First-principles data

crystal, space group, system, theory, remark, cleavage energy [J/m²]
β-GaSe, "P6_3/mmc, No. 194", "two-dimensional crystal, N = 2 layers", PET-OMAD-S+D3(BJ) (machine-learned potential), -, 0.49
GeSSe, "P3m1, No. 156", "two-dimensional crystal, N = 3 layers", PET-OMat-S+D3(BJ) (machine-learned potential), -, 0.35
Ga2TeSe, R3m, "sheet, 2 layers", PET-MAD-S 1.6+D3(BJ) (machine-learned potential), -, 0.31
ScAgP2S6, "P-31c, No. 163", "two-dimensional crystal, layer number N = 1", rev-vdW-DF2, -, 0.32
SnCuO2, "P4mm, No. 99", "two-dimensional crystal, layer number N = 1", PBE+D3(BJ), -, 0.36
In2GaSe3, "Cm, No. 8", "two-dimensional crystal, N = 2 layers", PBE+D3(BJ), -, 0.31
C, "Fmmm, No. 69", "two-dimensional crystal, N = 4 layers", DFT-LDA, doubtful: it includes the strain energy of another functional's geometry, 0.13
Sb2Se2Te, "R3m, No. 160", "two-dimensional crystal, layer number N = 1", r2SCAN+D3(BJ), -, 0.35
1T-HfSe2, -, "two-dimensional crystal, N = 5 layers", PET-MAD-S 1.6+D3(BJ) (machine-learned potential), -, 0.34
GaS, "R-3m, No. 166", "two-dimensional crystal, N = 3 layers", PET-OMAD-S+D3(BJ) (machine-learned potential), -, 0.46
Hf2ZrS6, "C2/m, No. 12", "two-dimensional crystal, layer number N = 1", MACE-MPA-0+D3(BJ) (machine-learned potential), -, 0.41
KYF2I2, R3m, "sheet, 1 layer", PBE+D3(BJ), -, 0.79
TaS2, "R-3m, No. 166", "two-dimensional crystal, N = 5 layers", vdW-DF2, -, 0.32
WSTe, "Cm, No. 8", "two-dimensional crystal, layer number N = 1", MACE-MPA-0+D3(BJ) (machine-learned potential), -, 0.56
ordered SbCl1.5I1.5, "P31m, No. 157", "two-dimensional crystal, layer number N = 1", DFT-LDA, -, 0.12
Nb3Cl8, P-3m1, "sheet, 2 layers", PBE+D3(BJ), -, 0.31